DFT results

LuInTa$_{2}$O$_{8}$ [P2] / PBEsol / volume of the conventional unit cell 146.6 Å³ / number of atoms in the cell 12 / volume per atom 12.21 Å³